First-principles data

According to HSE06 + spin-orbit coupling, holes in InO(OH) (Pmn21) has a Seebeck coefficient at 600 K (doping 1e+18 per cm³) of 840 μV/K, a Seebeck coefficient at 600 K (doping 1e+19 per cm³) of 642 μV/K, a Seebeck coefficient at 600 K (doping 1e+20 per cm³) of 445 μV/K and a Seebeck coefficient at 600 K (doping 1e+21 per cm³) of 262 μV/K.

At the r2SCAN + spin-orbit coupling level, free carriers (electrons) in AlCOSc (P63mc) shows a Seebeck coefficient at 600 K (doping 1e+18 per cm³) of -684 μV/K, a Seebeck coefficient at 600 K (doping 1e+19 per cm³) of -487 μV/K, a Seebeck coefficient at 600 K (doping 1e+20 per cm³) of -292 μV/K and a Seebeck coefficient at 600 K (doping 1e+21 per cm³) of -127 μV/K.

According to HSE06 + spin-orbit coupling, electrons in MgZnTe2 (Pmn21) has a Seebeck coefficient at 600 K (doping 1e+18 per cm³) of -349 μV/K, a Seebeck coefficient at 600 K (doping 1e+19 per cm³) of -167 μV/K and a Seebeck coefficient at 600 K (doping 1e+20 per cm³) of -84 μV/K.

According to HSE06 + spin-orbit coupling, free carriers (electrons) in monoclinic copper germanium sulphide has a Seebeck coefficient at 600 K (doping 1e+18 per cm³) of -410 μV/K, a Seebeck coefficient at 600 K (doping 1e+19 per cm³) of -228 μV/K, a Seebeck coefficient at 600 K (doping 1e+20 per cm³) of -134 μV/K and a Seebeck coefficient at 600 K (doping 1e+21 per cm³) of -71 μV/K.

At the HSE06 + spin-orbit coupling level, holes in Al2N4Sr3 (Pnna) shows a Seebeck coefficient at 600 K (doping 1e+18 per cm³) of 760 μV/K, a Seebeck coefficient at 600 K (doping 1e+19 per cm³) of 562 μV/K, a Seebeck coefficient at 600 K (doping 1e+20 per cm³) of 363 μV/K and a Seebeck coefficient at 600 K (doping 1e+21 per cm³) of 161 μV/K.

According to r2SCAN + spin-orbit coupling, holes in F6OSr4 (P42/nmc) (remark: The holes are so heavy that they may hop rather than move in bands, which the calculation assumes) has a Seebeck coefficient at 600 K (doping 1e+18 per cm³) of 884 μV/K, a Seebeck coefficient at 600 K (doping 1e+19 per cm³) of 686 μV/K, a Seebeck coefficient at 600 K (doping 1e+20 per cm³) of 487 μV/K and a Seebeck coefficient at 600 K (doping 1e+21 per cm³) of 286 μV/K.

According to HSE06 + spin-orbit coupling, holes in full-Heusler AuBa2Sb has a Seebeck coefficient at 600 K (doping 1e+18 per cm³) of 623 μV/K, a Seebeck coefficient at 600 K (doping 1e+19 per cm³) of 426 μV/K, a Seebeck coefficient at 600 K (doping 1e+20 per cm³) of 237 μV/K and a Seebeck coefficient at 600 K (doping 1e+21 per cm³) of 100 μV/K.

According to r2SCAN + spin-orbit coupling, electrons in Mg2V2O7 (C2/c) has a Seebeck coefficient at 600 K (doping 1e+18 per cm³) of -784 μV/K, a Seebeck coefficient at 600 K (doping 1e+19 per cm³) of -586 μV/K, a Seebeck coefficient at 600 K (doping 1e+20 per cm³) of -387 μV/K and a Seebeck coefficient at 600 K (doping 1e+21 per cm³) of -189 μV/K.